Calculated properties

| Crystal | Symmetry | Case | Functional | Remark | ΔEf [eV] |
|---|---|---|---|---|---|
| La2SeSTe4 | - | neutral La vacancy (next to 4 S, 1 Se and 4 Te) in a sheet, 32-atom cell, from the pure elements | r2SCAN | doubtful | 7.2 |
| W2TiMoS8 | Pmm2 | neutral H interstitial, 24-atom cell, from the pure elements | LDA | doubtful: it includes the strain energy of another functional's geometry | -0.4 |
| scheelite-type SrZnF4 | - | V_Sr⁰ defect, Sr-rich conditions | r2SCAN | - | 14.1 |
| rhombohedral Zn4TeSe3 | R3m | V_Se⁰ defect, Wyckoff 3a, (x, y, z) = (0, 0, 0.06), Se-rich chemical potentials | r²SCAN+rVV10 | - | 3.9 |